Simulation summary

Formula & Space group & Case & Theory & Quantum efficiency at 213 nm [%] \\
\hline
HfW$_2$O$_8$ & C2/c, no. 15 & wavelength: 213, thickness: 1000, diameter: 30, bias: 2, gap: HSE06, bands: semilocal & a photodiode's simulation (drift-diffusion, with HSE06's gap and AMSET on r²SCAN's bands) & 100 \\